Calculated properties

Within r2SCAN, PdMgAgF6 (C2/c) is found to have an average Bader charge of Ag of 0.93 e, an average Bader charge of Mg of 1.79 e, an average Bader charge of Pd of 1.55 e and an average Bader charge of F of -0.71 e. Within r2SCAN, Ga4Ir5Ti (P4/mmm) is found to have an average Bader charge of Ti of 1.60 e, an average Bader charge of Ir of -0.99 e and an average Bader charge of Ga of 0.84 e. ZnSr2F6 (Cmce) was studied in r2SCAN, where its average Bader charge of Sr equals 1.73 e, its average Bader charge of Zn equals 1.50 e and its average Bader charge of F equals -0.83 e. Within r²SCAN+U, NpTl3I8 (C222) is found to have an average Bader charge of Tl of 0.63 e, an average Bader charge of Np of 1.94 e and an average Bader charge of I of -0.48 e. Within r2SCAN, Zn3Ag2Pt (Cmmm) is found to have an average Bader charge of Pt of -0.95 e, an average Bader charge of Ag of -0.21 e and an average Bader charge of Zn of 0.45 e. Rh4Ni5Co2 (C2/m) was studied in r2SCAN, where its average Bader charge of Co equals 0.25 e, its average Bader charge of Ni equals 0.09 e and its average Bader charge of Rh equals -0.24 e. Within r2SCAN, Ag4PtMg5 (P4/mmm) is found to have an average Bader charge of Mg of 1.57 e, an average Bader charge of Pt of -2.02 e and an average Bader charge of Ag of -1.46 e. Within r2SCAN, NiCa2C4 (Ibam) is found to have an average Bader charge of Ca of 1.50 e, an average Bader charge of Ni of 0.38 e and an average Bader charge of C of -0.84 e. Within r2SCAN, IrTi6As2 (P-62m) is found to have an average Bader charge of Ti of 1.11 e, an average Bader charge of Ir of -2.80 e and an average Bader charge of As of -1.94 e. Within r2SCAN, ordered Hf1.5Zr0.5Si (Fmm2) is found to have an average Bader charge of Hf of 0.77 e, an average Bader charge of Zr of 1.01 e and an average Bader charge of Si of -1.67 e. C14 Fe2Sc was studied in r2SCAN, where its average Bader charge of Sc equals 1.42 e and its average Bader charge of Fe equals -0.71 e. Within r2SCAN, CuZrHf (Cmcm) is found to have an average Bader charge of Hf of 0.34 e, an average Bader charge of Zr of 0.90 e and an average Bader charge of Cu of -1.24 e. Sc4CoIn (Immm) was studied in r2SCAN, where its average Bader charge of Sc equals 1.23 e, its average Bader charge of Co equals -2.41 e and its average Bader charge of In equals -2.51 e. Within r²SCAN+U, CaCu3Cr2Sb2O12 (Pn-3) is found to have an average Bader charge of Ca of 1.61 e, an average Bader charge of Cu of 1.21 e, an average Bader charge of Cr of 1.93 e, an average Bader charge of Sb of 3.08 e and an average Bader charge of O of -1.27 e. Bi3Ba4LiO12 (Im-3m) was studied in r2SCAN, where its average Bader charge of Li equals 0.93 e, its average Bader charge of Ba equals 1.61 e, its average Bader charge of Bi equals 2.58 e and its average Bader charge of O equals -1.26 e. Within r2SCAN, BaCo2Ga9 (P6/mmm) is found to have an average Bader charge of Ba of 1.25 e, an average Bader charge of Co of -0.67 e and an average Bader charge of Ga of 0.01 e. Within r2SCAN, NbFeRbS3 (P21/m) is found to have an average Bader charge of Rb of 0.82 e, an average Bader charge of Fe of 0.66 e, an average Bader charge of Nb of 1.76 e and an average Bader charge of S of -1.08 e. Within r2SCAN, Ba5Ag6 (Cmmm) is found to have an average Bader charge of Ba of 1.14 e and an average Bader charge of Ag of -0.95 e. Within r2SCAN, Ni2CaAsP (I4mm) is found to have an average Bader charge of Ca of 1.39 e, an average Bader charge of Ni of -0.01 e, an average Bader charge of As of -0.65 e and an average Bader charge of P of -0.72 e. PaNaCl14 (P1) was studied in r²SCAN+rVV10, where its average Bader charge of Na equals 0.90 e, its average Bader charge of Pa equals 2.67 e and its average Bader charge of Cl equals -0.26 e. Cs2Se4S (P-1) was studied in r²SCAN+rVV10, where its average Bader charge of Cs equals 0.80 e, its average Bader charge of Se equals -0.30 e and its average Bader charge of S equals -0.39 e. Na3BiO(OH)4·2H2O (P-1) was studied in r²SCAN+rVV10, where its average Bader charge of Na equals 0.87 e, its average Bader charge of Bi equals 1.85 e, its average Bader charge of O equals -1.31 e and its average Bader charge of H equals 0.59 e. Within r2SCAN, CrCo2Ni6 (Fmmm) is found to have an average Bader charge of Cr of 0.83 e, an average Bader charge of Co of 0.05 e and an average Bader charge of Ni of -0.16 e. Within r2SCAN, Al3Pt2Ca (P6/mmm) is found to have an average Bader charge of Ca of 1.42 e, an average Bader charge of Pt of -3.11 e and an average Bader charge of Al of 1.60 e.